Simulation summary

According to PET-MAD-S 1.6 (machine-learned potential), Ti4C3N (Pm-3m, no. 221) (+1.5% axial strain in the [001] direction) has a lowest optical-branch frequency at the BZ center (negative for an imaginary mode) of 239.1 1/cm.